Ce3AlTiS7(10-11) (P63) (half a layer of S termination above Ce and Ti, from the bulk band edges) was studied in DFT (r2SCAN), where its surface ionization energy equals 3.77 eV.

Within r2SCAN+U, NiZrTeO6 (P-31c) (for T = 600 K) is found to have an a-axis κph within one 100 nm crystallite of 2.1 W/mK, an intragranular κ_lat along the b axis (grain size 100 nm) of 2.1 W/mK and a κL ∥ c (within one 100 nm grain) of 1.9 W/mK.